MgPbSe2 (R-3m) / PW91 / unit cell volume (hexagonal axes, Z = 3): 304.1 Å³ / volume per atom: 25.35 Å³
tetragonal Cr$_5$Rh (P4/mmm) / rMS-RPBEl (remark: doubtful) / unit-cell volume: 76.54 Å³ / number of formula units Z: 1
trigonal Sb$_2$AlAs$_3$ (P3m1) / PBE+D3 (remark: doubtful: it relaxed to a cell whose proportions differ from the given one's by over 8%) / unit cell volume: 178.1 Å³ / number of formula units Z: 1
trigonal MgHg$_2$SSe$_2$ (P3m1) / DFT (PBEsol) / unit cell volume: 128.1 Å³ / number of formula units Z: 1
orthorhombic Cr$_3$MoO$_{12}$ (Pmm2) / r2SCAN meta-GGA / volume of the conventional unit cell (Z = 1): 218.0 Å³
GaAlSb2 (C2/m) / DFT (PBE) / unit cell volume: 189.8 Å³ / number of formula units Z: 2 / volume per atom: 23.73 Å³
BaNi2Ga2 (P21/c) / r2SCAN meta-GGA / unit cell volume (Z = 4): 401.4 Å³ / volume per atom: 20.07 Å³
tetragonal Hf$_2$Au$_2$In (P4$_2$/mnm) / r2SCAN meta-GGA / unit cell volume: 397.6 Å³ / number of atoms in the cell: 20 / volume per atom: 19.88 Å³
L12 Ag$_3$In / vdW-DF-C09 / unit cell volume: 71.21 Å³ / number of atoms in the cell: 4
orthorhombic Y$_2$HfO$_5$ (Cmcm) / DFT (PBEsol) / unit-cell volume (32 atoms): 486.7 Å³
rhombohedral BiRuO$_3$ (R3m) / r2SCAN meta-GGA / volume of the unit cell (hexagonal axes, Z = 3): 197.1 Å³
orthorhombic Rb$_2$TlCdGaSe$_4$ (P2$_1$2$_1$2$_1$) / r2SCAN meta-GGA / unit-cell volume: 1155 Å³ / number of formula units Z: 4 / volume per atom: 32.09 Å³
tetragonal PtI$_3$Cl (I$\bar{4}$) / r²SCAN+rVV10 / cell volume V: 1299 Å³ / number of atoms in the cell: 40 / volume per atom: 32.48 Å³
Pb6ZnSe7 (R-3m) / MACE-MPA-0 (machine-learned potential) / cell volume (hexagonal axes): 1192 Å³ / number of formula units Z: 3
tetragonal ScTiSb (I4/mmm) / DFT (PBE) / cell volume (12 atoms): 252.8 Å³ / volume per atom: 21.07 Å³
cubic CaLiScIn (F$\bar{4}$3m) / optB86b-vdW / conventional cell volume (Z = 4): 387.4 Å³ / volume per atom: 24.21 Å³
tetragonal Co$_2$Pt$_3$Cu (P4/mmm) / DFT (PBEsol) / cell volume (Z = 1): 78.39 Å³ / volume per atom: 13.07 Å³
tetragonal Y$_3$Ru$_2$Ni (P4/mmm) / DFT (PBEsol) / cell volume V (Z = 1): 112.7 Å³
SiSn (F-43m) / r2SCAN meta-GGA / conventional cell volume: 217.7 Å³ / number of formula units Z: 4
monoclinic AlGa$_2$N$_3$ (Cc) / SevenNet-l3i5 (machine-learned potential) / cell volume: 272.6 Å³ / number of formula units Z: 4 / volume per atom: 11.36 Å³
tetragonal Rb$_2$LiCrF$_5$ (I4/mmm) / r²SCAN+U+rVV10 / volume of the conventional unit cell: 537.1 Å³ / number of atoms in the cell: 36
Sr4ZnCdBi4 (Cm) / optB88-vdW / conventional cell volume: 707.8 Å³ / number of formula units Z: 2 / volume per atom: 35.39 Å³
Ga4Al2N3AsP2 (R3) / DFT (PBEsol) / unit-cell volume (hexagonal axes): 559.7 Å³ / number of formula units Z: 3
orthorhombic FrCuS (Cmcm) / r²SCAN+rVV10 / volume of the unit cell (Z = 4): 408.1 Å³